Calculated properties

C₂₂H₁₇N (C2)
functional: r2SCAN+rVV10 shifted to the HSE06 gap
static refractive index n(0): 1.88
ion-clamped dielectric constant: 3.52
refractive index at 589 nm: 1.96
optical anisotropy Δn in the long-wavelength limit: 0.327
double refraction for 589 nm light: 0.424
constringence: 13

C₁₈H₂₂MgO₁₄ (P1̄)
functional: r2SCAN+rVV10 shifted to the HSE06 gap
static refractive index n(0): 1.72
ion-clamped dielectric constant: 2.95
refractive index at 589 nm: 1.76
optical anisotropy Δn in the long-wavelength limit: 0.406
double refraction for 589 nm light: 0.467
constringence: 22

TlHSO₄ (P2₁/m)
functional: r2SCAN shifted to the HSE06 gap
static refractive index n(0): 1.74
ion-clamped dielectric constant: 3.01
refractive index at 589 nm: 1.76
optical anisotropy Δn in the long-wavelength limit: 0.056
double refraction for 589 nm light: 0.056
constringence: 45
observed: TlHSO4 (β): refractive index = 1.684 (at 589 nm, greatest principal value)

RhAgF₅ (C2/c)
functional: r2SCAN shifted to the HSE06 gap
static refractive index n(0): 2.97
ion-clamped dielectric constant: 8.85
refractive index at 589 nm: 1.72
optical anisotropy Δn in the long-wavelength limit: 1.956
double refraction for 589 nm light: 0.830
energy at which direct absorption first reaches 1 per micrometre: 0.99 eV

ZnCdMg₃₀O₃₂ (P4/mmm)
functional: r2SCAN shifted to the HSE06 gap
static refractive index n(0): 1.71
ion-clamped dielectric constant: 2.92
refractive index at 589 nm: 1.73
optical anisotropy Δn in the long-wavelength limit: 0.004
double refraction for 589 nm light: 0.004
constringence: 62

AuCeRbS₃ (Cmcm)
functional: r2SCAN+rVV10 shifted to the HSE06 gap
static refractive index n(0): 2.57
ion-clamped dielectric constant: 6.63
refractive index at 589 nm: 3.43
optical anisotropy Δn in the long-wavelength limit: 0.458
double refraction for 589 nm light: 1.329
energy at which direct absorption first reaches 1 per micrometre: 2.02 eV

In₂CaSr₂As₄ (C2/m)
functional: r2SCAN+rVV10 shifted to the HSE06 gap
static refractive index n(0): 3.34
ion-clamped dielectric constant: 11.2
refractive index at 589 nm: 3.78
optical anisotropy Δn in the long-wavelength limit: 0.483
double refraction for 589 nm light: 0.435
energy at which direct absorption first reaches 1 per micrometre: 1.01 eV

MnRb₂SiS₄ (Fddd)
functional: r2SCAN+rVV10 shifted to the HSE06 gap
static refractive index n(0): 1.92
ion-clamped dielectric constant: 3.68
refractive index at 589 nm: 1.97
optical anisotropy Δn in the long-wavelength limit: 0.110
double refraction for 589 nm light: 0.125
constringence: 27

Li4HfTiO6 (C2)
functional: r2SCAN shifted to the HSE06 gap
static refractive index n(0): 1.96
ion-clamped dielectric constant: 3.84
refractive index at 589 nm: 2.00
optical anisotropy Δn in the long-wavelength limit: 0.089
double refraction for 589 nm light: 0.098
constringence: 34

InCoRbCl₆ (C2)
functional: r2SCAN+U+rVV10 shifted to the HSE06 gap
static refractive index n(0): 1.70
ion-clamped dielectric constant: 2.89
refractive index at 589 nm: 1.73
optical anisotropy Δn in the long-wavelength limit: 0.019
double refraction for 589 nm light: 0.022
constringence: 37

HgAcRbO₃ (P2₁/m)
functional: r2SCAN shifted to the HSE06 gap
static refractive index n(0): 1.86
ion-clamped dielectric constant: 3.45
refractive index at 589 nm: 1.90
optical anisotropy Δn in the long-wavelength limit: 0.242
double refraction for 589 nm light: 0.274
constringence: 25

Tl₂PtC₄N₄ (P2₁/c)
functional: r2SCAN shifted to the HSE06 gap
static refractive index n(0): 2.03
ion-clamped dielectric constant: 4.10
refractive index at 589 nm: 2.12
optical anisotropy Δn in the long-wavelength limit: 0.056
double refraction for 589 nm light: 0.104
constringence: 13